At the r2SCAN+U level, II-Ni₄Nb₂O₉ shows a unit-cell volume (Z = 4) of 636.0 Å³ and a volume per atom of 10.60 Å³.